{"formula": "MgGa2SiN4", "sg": "I-42m", "xc": "r²SCAN", "conventional cell volume [Å³]": 175.2, "number of atoms in the cell": 16, "volume per atom [Å³]": 10.95}
{"formula": "Hf3NbCN3", "sg": "I4mm", "xc": "r²SCAN", "cell volume (16 atoms) [Å³]": 186.0}